- MgLaCu₂Ge₂ (magnesium lanthanum copper germanide) (P3̄m1, trigonal): BLYP unit cell volume 119.6 Å³, number of formula units Z 1, volume per atom 19.94 Å³
- Ti₂VCN₂ (I4/mmm, tetragonal): r2SCAN meta-GGA unit cell volume (12 atoms) 112.0 Å³
- Ba₃Al₂Se₆ (barium aluminum selenide) (I4/mmm, tetragonal): r2SCAN meta-GGA unit cell volume (Z = 2) 643.5 Å³
- V₃W₂ intermetallic (C2/m, monoclinic): HSE06 hybrid DFT unit cell volume (Z = 4) 282.7 Å³
- Zr₄AgGa intermetallic (I422, tetragonal): vdW-DF-C09 unit cell volume 242.5 Å³, number of formula units Z 2
- KCrP₂O₇ (P2₁/c, monoclinic): r²SCAN+U unit cell volume (Z = 4) 571.1 Å³
- LiF2H (P63/mmc): r2SCAN meta-GGA unit cell volume (Z = 2) 66.24 Å³
- CoAg₇ intermetallic (Fm3̄m, cubic): PET-OMat-S (machine-learned potential) (remark: not the ground state) unit cell volume 545.9 Å³, number of atoms in the cell 32
- simple cubic Si: GGA-PBEsol unit cell volume (1 atom) 15.85 Å³, volume per atom 15.85 Å³
- zinc-blende ZnS: PBE+D3(BJ) unit cell volume (8 atoms) 156.3 Å³
- Ga₈P₄As₃Sb (P3m1, trigonal): r2SCAN meta-GGA unit cell volume (16 atoms) 354.7 Å³
- rutile GeO₂: r²SCAN+rVV10 unit cell volume 55.50 Å³, number of formula units Z 2
- YCu2 (Imma): r2SCAN meta-GGA unit cell volume 211.8 Å³, number of atoms in the cell 12
- Na₂ZnGe₂Se₆ (I4/mcm, tetragonal): r²SCAN+D3 unit cell volume (Z = 4) 1118 Å³
- Sn₃CdZnSe₅ (tin cadmium zinc selenide) (Cm, monoclinic): PET-OMat-S (machine-learned potential) unit cell volume 522.9 Å³, number of formula units Z 2, volume per atom 26.15 Å³
- Pb₄CdS₄Se (R3m, rhombohedral): GGA-PBEsol unit cell volume (hexagonal axes) 748.6 Å³, number of atoms in the cell 30
- Sc6Ir2B (P4/mmm): r2SCAN meta-GGA unit cell volume (9 atoms) 182.6 Å³, volume per atom 20.29 Å³
- YHfP2 (C2/m): r2SCAN meta-GGA unit cell volume (Z = 2) 160.4 Å³
- rock-salt PaN: revTPSS unit cell volume 119.7 Å³, number of atoms in the cell 8
- W₃Si₂O₁₃ (P1̄, triclinic): r²SCAN+U unit cell volume 518.8 Å³, number of atoms in the cell 36, volume per atom 14.41 Å³
- LuBrF₂ (Pmmn, orthorhombic): HSE06+D3 unit cell volume (Z = 2) 145.7 Å³, volume per atom 18.21 Å³
- SrLa₂O₄ (strontium lanthanum oxide) (R3̄m, rhombohedral): r²SCAN+U unit cell volume (hexagonal axes, Z = 3) 353.9 Å³
- Ti3Sn (Pm-3m): r²SCAN+SOC unit cell volume 71.63 Å³, number of formula units Z 1, volume per atom 17.91 Å³
- MgCd₄Te₅ (magnesium cadmium telluride) (I4̄m2, tetragonal): r²SCAN+rVV10 unit cell volume 687.8 Å³, number of formula units Z 2, volume per atom 34.39 Å³
- Al₂Se₃ (aluminum selenide) (Cc, monoclinic): HSE06 hybrid DFT unit cell volume (Z = 4) 507.8 Å³
- SrCaCdGa (F-43m): OFR2 unit cell volume 438.3 Å³, number of formula units Z 4
- GaAl₅As₆ (gallium aluminum arsenide) (Pmm2, orthorhombic): GGA-PBEsol unit cell volume (Z = 1) 274.7 Å³
- Rb₃LiPa₂S₆ (rubidium lithium protactinium sulfide) (C2/m, monoclinic): r²SCAN+rVV10 unit cell volume (24 atoms) 663.8 Å³
- Z phase (TaCrN): HSE06 hybrid DFT unit cell volume (Z = 2) 65.33 Å³, volume per atom 10.89 Å³
- HfS₂ (hafnium sulfide) (C2/m, monoclinic): DFT-LDA unit cell volume (Z = 2) 123.1 Å³
- Cs₄NaLiB₂P₄ (Cm, monoclinic): WC unit cell volume 711.0 Å³, number of formula units Z 2, volume per atom 29.62 Å³
- FePd₆Ni intermetallic (P4/mmm, tetragonal): EAM (force field) unit cell volume 112.1 Å³, number of formula units Z 1